r²SCAN run on VNbSb4 [#8], Sb-121 Mossbauer data finished: mean isomer shift against InSb = -0.11 mm/s
r²SCAN run on SnPd4Sr2Sb3 [#115], Sb-121 Mossbauer data finished: mean isomer shift against InSb = 0.91 mm/s
r²SCAN run on AuScSb2 [#8], Sb-121 Mossbauer data finished: mean isomer shift against InSb = -1.23 mm/s
r²SCAN+rVV10 run on AuSb4Te7 [#164], Sb-121 Mossbauer data finished: mean isomer shift against InSb = -5.38 mm/s
r²SCAN+rVV10 run on Al2Fr2Sb3 [#12], Sb-121 Mossbauer data finished: mean isomer shift against InSb = 0.19 mm/s
r²SCAN+rVV10 run on LaSb3Se6 [#11], Sb-121 Mossbauer data finished: mean isomer shift against InSb = -6.34 mm/s
r²SCAN run on Ti3ScSb2 [#107], Sb-121 Mossbauer data finished: mean isomer shift against InSb = 2.22 mm/s
r²SCAN+rVV10 run on CuPt-ordered InGaSb2 [R3m], 121Sb Mössbauer spectrum finished: mean isomer shift against InSb = 0.51 mm/s